r2SCAN+U run on monoclinic AlCoLi2O4 in C2/m finished: density = 4.26 g/cm³, energy above competing phases = -3 meV/atom
r2SCAN run on rhombohedral In2TeSe in R-3m finished: least plasma energy over polarisations = 6.20 eV, share of sunlight that a flat surface absorbs = 40 %, plasmonic quality −ε1/ε2 at 633 nm = 0.00, reflectance at 633 nm = 22 %
r2SCAN run on tetragonal Ni2PuGe2 in I4/mmm finished: density = 10.32 g/cm³, energy above competing phases = 8 meV/atom, cohesive energy = 4.64 eV/atom, states at Fermi level = 1.00 per eV per atom
HSEsol run on cubic LaAs in Fm-3m, on the lattice of LaP finished: calculated band gap = 0.00 eV